Calculations on VBe2O3F3 in C2, monoclinic with LDA yield a cell volume of 444.2 Å³, a number of atoms in the cell of 36 and a volume per atom of 12.34 Å³. With r²SCAN+rVV10, we obtain for SnTl4Se2S2 in P-1, triclinic a cell volume V of 537.3 Å³ and a number of atoms in the cell of 18. Calculations on Ta2Li16N8O in R-3, rhombohedral with SevenNet-0 (machine-learned potential) yield a unit cell volume (hexagonal axes, 81 atoms) of 796.6 Å³. With r²SCAN+rVV10, we obtain for Mg3Sb2As4 in C2/c, monoclinic a unit cell volume of 1011 Å³ and a number of atoms in the cell of 36. With r²SCAN+rVV10, we obtain for GdSAt in Pmmn, orthorhombic a conventional cell volume (Z = 2) of 218.3 Å³. Calculations on TaHfSi in Fmmm, orthorhombic with PBE yield a unit-cell volume of 415.5 Å³ and a number of atoms in the cell of 24. With r²SCAN+rVV10, we obtain for C14H9ClN2 in P21, monoclinic a volume of the conventional unit cell of 522.1 Å³, a number of formula units Z of 2 and a volume per atom of 10.04 Å³. Calculations on AlGa3 in Pm-3m, cubic with rSCAN yield a volume of the conventional unit cell of 68.86 Å³ and a number of formula units Z of 1.